Calculated properties

When PtPdLaGe$_2$ in I$\bar{4}$m2 is calculated with PBEsol+DMFT, the largest lasting moment of a d shell in the paramagnet is 0.019 μB, the largest instantaneous moment of a d shell is 0.741 μB and the mass enhancement of the quasiparticles is 1.007. We ran DFT-r2SCAN on Hg$_2$Yb in P6/mmm and found that its shear modulus is 23.7 GPa, its Young's modulus is 61.9 GPa, its Poisson ratio is 0.31, its density is 13.1 g/cm³, its hydrostatic bulk modulus is 49.4 GPa and its universal anisotropy index is 1.0. We ran DFT-r2SCAN on Al$_2$MnTa$_3$C in Fd$\bar{3}$m and found that its field gradient Vzz (Ta) is -23.7 ×10²¹ V/m², its field gradient's asymmetry (Ta) is 0.46, its quadrupole coupling size (Ta) is 1819 MHz, its highest NQR line (Ta) is 381 MHz, its field gradient Vzz (Mn) is 1.63 ×10²¹ V/m² and its field gradient's asymmetry (Mn) is 0.00. When Cu$_5$O$_{12}$P$_2$ in P$\bar{1}$ is calculated with DFT-r2SCAN, the electron effective mass is 5.20 electron masses.